{"formula": "Ba2Au4SnSb3", "sg": "P-4m2", "xc": "r²SCAN+rVV10", "theoretical density [g cm⁻³]": 9.80}
{"formula": "tetragonal BaLa₅AlSnO₂", "sg": "P4/mmm, #123", "xc": "DFT-PBEsol", "theoretical density [g cm⁻³]": 6.56, "formation energy with respect to competing phases [meV per atom]": 44, "density of states at the Fermi level [per eV per atom]": 0.62}
{"formula": "rhombohedral Sr₂₄Nb₁₅O₆₀(PO₄)", "sg": "R3m, #160", "xc": "DFT-r2SCAN", "theoretical density [g cm⁻³]": 4.70, "formation energy with respect to competing phases [meV per atom]": 62, "E_coh [eV atom⁻¹]": 6.26}
{"formula": "amorphous Si90Y10 oxynitride with 63% N", "xc": "r²SCAN+rVV10", "remark": "a learned potential made the glass", "mass per unit volume [g cm⁻³]": 3.04}
{"formula": "hexagonal Ge", "sg": "P6̄2m, #189", "xc": "DFT-r2SCAN", "theoretical density [g cm⁻³]": 6.397, "mean nearest-neighbour (NN) spacing [Å]": 2.868, "length of lattice vector a [Å]": 8.105, "lattice constant c [Å]": 2.983, "d_avg (Ge site to first-shell neighbours) [Å]": 2.994, "lab value": "Ge (α, Fd-3m): density = 5.32 g/cm³"}
{"formula": "AgH2F3", "sg": "C2/c", "xc": "DFT-r2SCAN", "theoretical density [g cm⁻³]": 4.53, "formation energy with respect to competing phases [meV per atom]": 15, "E_coh [eV atom⁻¹]": 3.20}
{"formula": "amorphous Si₀.₇₄Mg₀.₂P₀.₀₆O₁.₈₃", "xc": "r²SCAN+rVV10", "remark": "a learned potential made the glass; the cells have voids", "mass per unit volume [g cm⁻³]": 2.37}
{"formula": "trigonal GaTeBr", "sg": "P3m1, #156", "xc": "r²SCAN+D4", "theoretical density [g cm⁻³]": 4.72, "formation energy with respect to competing phases [meV per atom]": 21, "lab value": "GaTeBr (phase not stated): density = 4.83 g/cm³"}
{"formula": "monoclinic Ru₂Si₃", "sg": "P2₁/c, #14", "xc": "DFT-r2SCAN", "theoretical density [g cm⁻³]": 6.94, "E_coh [eV atom⁻¹]": 5.93, "lab value": "Ru2Si3 (orthorhombic Ru2Ge3 type, Pbcn): density = 6.96 g/cm³ (X-ray density)"}
{"formula": "CaZrSe3", "sg": "P21/m", "xc": "DFT-r2SCAN", "theoretical density [g cm⁻³]": 4.54, "formation energy with respect to competing phases [meV per atom]": 25, "E_coh [eV atom⁻¹]": 4.92}
{"formula": "Rb2W3O9(TeO3)", "sg": "P31c", "xc": "r²SCAN+rVV10", "theoretical density [g cm⁻³]": 6.26, "formation energy with respect to competing phases [meV per atom]": -7, "E_coh [eV atom⁻¹]": 5.73}
{"formula": "rhombohedral Li₂BiNi₃O₈", "sg": "R3̄, #148", "xc": "r²SCAN+U", "theoretical density [g cm⁻³]": 5.86, "formation energy with respect to competing phases [meV per atom]": 24}